First-principles data

Crystal & Symmetry & Case & Method & Remark & Result \\
\hline
monoclinic strontium molybdenum fluoride (SrMoF7) & P2_1 & - & r2SCAN+U & - & Pugh ratio (K/G) 2.13; speed of sound (longitudinal) 4.62 km s⁻¹; transverse wave speed c_T 2.48 km s⁻¹; average sound velocity 2.77 km s⁻¹; characteristic Debye temperature Θ 352 K; κ_ph,min 0.97 W/(m·K) \\
monoclinic cesium thallium iron chloride (CsTlFe2Cl8) & C2/m & - & r2SCAN+U+rVV10 & - & ΔH_f -1.30 eV per atom \\
trigonal RhSeF & P3m1 & - & r2SCAN with spin–orbit coupling & The undoped crystal's own electrons and holes change the coefficient by 10 μV/K or more up to 10¹⁸ per cm³ at 900 K, and the second set's often at heavier doping and lower temperature too. Those values hang on the gap, and on giving electrons and holes the same relaxation time. r2SCAN usually makes a gap too narrow. HSE06 gives these bands a gap of 1.67 eV & intrinsic Seebeck coefficient at 600 K 30 uV/K; intrinsic Seebeck coefficient at 900 K -55 uV/K \\
AlFe9Si6 & C2/m & far pair & GGA-PBEsol & doubtful & net spin magnetisation per cell 19.8 Bohr magnetons; pair interaction energy (negative = attractive) -0.040 eV \\
orthorhombic Sr2InSbS5 & Cmc2_1 & - & r2SCAN+rVV10 & - & electron mass parallel to the a-axis 0.21 mₑ; effective electron mass in the c direction 1.2 mₑ; conduction-band effective mass along b 2.0 mₑ \\
monoclinic intermetallic FeNi2 & C2/m & - & r²SCAN & - & stiffness matrix element C44 51.3 GPa; stiffness matrix element C55 117 GPa; stiffness matrix element C66 118 GPa; stiffness matrix element C15 -24.1 GPa; stiffness matrix element C25 25.5 GPa; stiffness matrix element C35 14.3 GPa \\
glassy ZrAlO (atomic ratio Zr:Al:O = 18.2:18.2:63.6) & - & nitrogen interstitial (N_i), avg. over sites & HSE & this method missed its lab check; a learned potential made the glass & unrelaxed charge transition level from E_VBM, -2 → -1 in the -2 geometry 0.64 eV; E_CBM − ε_vert(-2→-1) 4.58 eV; unrelaxed charge transition level from E_VBM, -2 → -3 in the -2 geometry 4.27 eV; E_CBM − ε_vert(-2→-3) 1.00 eV; unrelaxed charge transition level from E_VBM, -3 → -2 in the -3 geometry 1.45 eV; E_CBM − ε_vert(-3→-2) 3.82 eV \\
rhombohedral intermetallic TiZn3Ga3 & R-3m & - & r²SCAN & metallic, and in good metals electrons carry most of the heat & electron thermal conductivity k_e at room temperature (WF law) 45 W/(m·K); Pugh ratio (K/G) 1.70; speed of sound (longitudinal) 5.00 km s⁻¹; transverse wave speed c_T 2.87 km s⁻¹; average sound velocity 3.19 km s⁻¹; characteristic Debye temperature Θ 373 K; κ_ph,min 0.92 W/(m·K) \\
tetragonal strontium bismuth copper oxide (Sr2BiCu3O6) & P4/mmm & - & HSE & - & calculated energy gap 2.30 eV \\
orthorhombic Cd4Te3Se & Pmm2 & fluorine-for-tellurium substitution (FTe), 1c lattice site at (0.5, 0, 0.26) in reduced coordinates & HSE & further charges may be stable & (1+/1-) transition level above the valence band 1.36 eV; (1+/1-) transition level below the conduction band 0.04 eV \\
rhombohedral intermetallic Mg2Ni3Sn & R-3m & - & r²SCAN & - & incompressibility 117 GPa \\
monoclinic HfTi2Ni3PdAs4 & Pm & - & r²SCAN & - & 5d orbital population per Hf atom (occupied states) 3.2; centre of gravity of the occupied Hf 5d states with respect to the Fermi energy -3.41 eV; 3d orbital population per Ti atom (occupied states) 2.9; centre of gravity of the occupied Ti 3d states with respect to the Fermi energy -2.31 eV; 3d orbital population per Ni atom (occupied states) 8.9; centre of gravity of the occupied Ni 3d states with respect to the Fermi energy -2.36 eV \\
hexagonal lutetium copper oxide (Lu3CuO5) & P-6m2 & - & r²SCAN & - & magnetic moment per atom 0.00 μB per atom \\
C36H28CuN2O2 & P-1 & - & r2SCAN+rVV10 & - & VB effective density of states at room temperature 2.5e+20 cm⁻³; splitting between the top valence band and the next same-spin band 0.19 eV; absolute VBM↑–VBM↓ separation 0.11 eV \\
trigonal intermetallic Sc2MgRh3 & P-3m1 & - & r²SCAN & - & optical dielectric constant (real part, 633 nm) -6.6; dielectric loss factor ε″ at 633 nm wavelength 13 \\
Hf2Ni21B6 & Fm-3m & - & r2SCAN, at 300 K with vibrations & - & mean atomic volume at room temperature (r²SCAN, lattice vibrations included) 10.03 Å3/atom \\
rhombohedral radium technetium fluoride (RaTcF6) & R-3m & - & r²SCAN & - & absolute local spin moment on Tc including SOC 1.71 Bohr magnetons \\
MgLaY & I4mm & +2.25% shear strain between [110] and [001] & r²SCAN & - & density of states within about 0.4 eV of the Fermi energy 1.150 states/eV per atom; strain energy E_s 1.673 meV/atom; shear stress σ_s 0.770 GPa \\
hexagonal calcium tin boride (CaSnB) & P-6m2 & - & r²SCAN & - & electric field gradient (EFG) V_zz at calcium nuclei 1.08 ×10²¹ V/m²; calcium electric field gradient (EFG) asymmetry parameter 0.00; absolute value of eQV_zz/h at the calcium nucleus 1.06 MHz; highest zero-field quadrupole resonance frequency of the Ca nuclei 0.228 MHz; electric field gradient (EFG) V_zz at boron nuclei -0.08 ×10²¹ V/m²; boron electric field gradient (EFG) asymmetry parameter 0.00 \\
tetragonal calcium manganese nickel germanide (CaMnNiGe2) & I-4m2 & - & r²SCAN & - & electric field gradient (EFG) V_zz at calcium nuclei -0.50 ×10²¹ V/m²; calcium electric field gradient (EFG) asymmetry parameter 0.28; absolute value of eQV_zz/h at the calcium nucleus 0.488 MHz; highest zero-field quadrupole resonance frequency of the Ca nuclei 0.104 MHz; electric field gradient (EFG) V_zz at manganese nuclei -0.87 ×10²¹ V/m²; manganese electric field gradient (EFG) asymmetry parameter 0.69 \\
rhombohedral intermetallic La6CoIr2Pt & R3 & - & r²SCAN & metallic, and in good metals electrons carry most of the heat & Pugh ratio (K/G) 2.86; speed of sound (longitudinal) 2.94 km s⁻¹; transverse wave speed c_T 1.44 km s⁻¹; average sound velocity 1.61 km s⁻¹; characteristic Debye temperature Θ 155 K; κ_ph,min 0.34 W/(m·K) \\
orthorhombic chromium(II) orthosilicate & Fddd & temperature: 600 K & r2SCAN+U & - & ω at 50% κ_ph accumulation 91 cm^-1; ω at 90% κ_ph accumulation 224 cm^-1 \\
orthorhombic ZnSb2O3Cl2 & Pnma & - & r2SCAN+rVV10 & - & single-layer electron affinity 4.39 eV; layer thickness between outermost atomic planes 9.40 Å; stacking period per layer in the parent crystal 8.49 Å; min. interlayer contact length 3.05 Å \\
triclinic AgBiP2S6 & P-1 & - & revTPSS & it relaxed far from the starting structure & ΔH_f -0.27 eV per atom \\